Calculated properties

At the HSE06 level, BaSrTa2O6 (space group P4/mmm, #123) (strained +1.2% in shear between [001] and [110]) shows a theoretical VBM–CBM gap of 0.00 eV.
According to r2SCAN, Zr2AgZn (space group P4mm) has a R(450 nm) of 63 %, a R(550 nm) of 59 %, a R(633 nm) of 60 % and a R(650 nm) of 59 %.
According to r2SCAN+rVV10, F-43m CdS(100) on Cmcm SnSe(010) has a W_sep of 0.469 J m⁻², a minimum interfacial distance of 2.84 angstrom and an interfacial dipole of 0.484 eV.
According to r2SCAN, Ba3Lu2OsO9 (space group P-3m1) has a mean Bader effective charge QB of Ba of 1.58 e, a mean Bader effective charge QB of Lu of 2.15 e, a mean Bader effective charge QB of Os of 2.54 e and a mean Bader effective charge QB of O of -1.29 e.